Simulation summary

a dielectric-dependent hybrid+SOC run on lanthanum scandate/PbSn0.75Hf0.25O3 heterostructure on PrScO3(001) (remark: this method failed a lab check: barrier for electrons) finished: CBM of the second layer relative to the first layer = -2.300 eV
HSE06+SOC run on In0.875Ga0.125As/In0.6875Al0.3125P on InP(001) finished: CBM of the second layer relative to the first layer = 0.880 eV, VBM of the first layer relative to the second layer = 0.585 eV, calculated bandgap of the first layer = 0.369 eV, calculated bandgap of the second layer = 1.835 eV